Computed values

| compound | space group | system | functional | WGP extinction ratio at 193 nm [dB] | wire-grid transmission for the passed polarisation at 193 nm [%] |
|---|---|---|---|---|---|
| CuAsO4 | Cmcm | gap: HSE06, wavelength: 193, period: 100, width: 30, height: 150 | Meep, on r²SCAN | 12.1 | 44 |
| La3Bi2Se | P-3m1 | gap: HSE06, wavelength: 193, period: 100, width: 30, height: 150 | Meep, on PBEsol | 16.8 | 31 |